Calculated properties

Compound	Space group	Case	Functional	Longitudinal modulus used as AMSET input [GPa]
tetragonal BaCu2O2	I4_1/amd, tetragonal	temperature: 300, bands: hse06, carriers: holes, doping: 19	strained cells' stresses (r2SCAN+U)	107